## SrPd4B in Pnma
r²SCAN results
volume of the conventional unit cell: 400.8 Å³
number of formula units Z: 4

## ZrMo5N6 in C2/m
GGA-PBEsol results
volume of the conventional unit cell (24 atoms): 242.6 Å³